CoNbSi (Pnma); r²SCAN + SOC (remark: The undoped crystal's own electrons and holes change the coefficient by 10 μV/K or more up to 10²¹ per cm³ at 300 K, up to 10²¹ at 600 K and up to 10²¹ at 900 K, and the second set's often at heavier doping and lower temperature too. Those values, of which some even have their sign reversed, hang on the overlap, and on giving electrons and holes the same relaxation time); undoped conductivity over relaxation time (300 K) 51 ×10¹⁸ per Ω m s; undoped conductivity over relaxation time (600 K) 53 ×10¹⁸ per Ω m s; undoped conductivity over relaxation time (900 K) 56 ×10¹⁸ per Ω m s
Cu₂Ba₂TeSF₂ (P4mm); r²SCAN + SOC; undoped conductivity over relaxation time (a, 900 K) 0.0012 ×10¹⁸ per Ω m s; undoped conductivity over relaxation time (c, 900 K) 0.00015 ×10¹⁸ per Ω m s
Rb₂TeI₆ (Fm3̄m); HSE06 + SOC; undoped conductivity over relaxation time (900 K) 0.0015 ×10¹⁸ per Ω m s
PdBa₂H₄ (Pnma); r²SCAN + SOC; undoped conductivity over relaxation time (900 K) 0.00016 ×10¹⁸ per Ω m s